Computed values

[r2SCAN] ordered Zr0.5Ti2.5N2 in C2/m, #12, Va_{N}⁰, nitrogen-rich environment: defect formation energy = 3.9 eV
[optB88-vdW] MnAu2Al in P63/mmc, neutral O interstitial, 32-atom cell, from the pure elements (remark: doubtful: it includes the strain energy of another functional's geometry): defect formation energy = -3.1 eV
[r2SCAN] MgAl4O7 in C2/c, #15, Mg_{i}⁰, 48-atom cell, chemical potentials of the pure elements: defect formation energy = 3.5 eV
[r2SCAN+rVV10] Nb6MnRh in Pm-3, #200, Rh_{Nb}⁰, 32-atom cell, chemical potentials of the pure elements (remark: doubtful: the cells may be in different spin or electronic states, so their differences needn't come from the stated change): defect formation energy = -2.1 eV
[PBEsol] W5MoN6 in P3m1, #156, Va_{W}⁰ (site 5 of 5), 48-atom cell, chemical potentials of the pure elements: defect formation energy = 1.8 eV
[HSE06] Zr4N3 in I4/mmm, neutral O interstitial, 35-atom cell, N-rich (remark: doubtful: it includes the strain energy of another functional's geometry): defect formation energy = -5.0 eV
[MACE-MPA-0 (machine-learned potential)] Sc4Ru3Co in I4/mmm, #139, C_{i}⁰, 32-atom cell, chemical potentials of the pure elements: defect formation energy = -0.1 eV
[r2SCAN] Sn5Si2Ge7 in R3m, #160, Va_{Ge}⁰ (site 2 of 7), 42-atom cell, chemical potentials of the pure elements (remark: doubtful: a label or description may not fit the structure that was computed): defect formation energy = 0.5 eV
[PBEsol] Mg14CuAl in P-6m2, #187, Al_{Mg}⁰ (next to 1 Al, 1 Cu and 10 Mg), 48-atom cell, chemical potentials of the pure elements: defect formation energy = 0.1 eV
[MS1] La2FePdO6 in R-3, neutral Fe-on-La antisite, 30-atom cell, from the pure elements (remark: not the ground state; doubtful: it includes the strain energy of another functional's geometry): defect formation energy = 6.9 eV
[PET-MAD-S 1.6 (machine-learned potential)] Hf3Ge in P1, #1, Hf_{i}⁰, 32-atom cell, Ge-rich growth conditions: defect formation energy = 5.1 eV
[PET-OMAD-S (machine-learned potential)] Y2HfN3 in I4/mmm, #139, Hf_{Y}⁰, 30-atom cell, chemical potentials of the pure elements: defect formation energy = -0.2 eV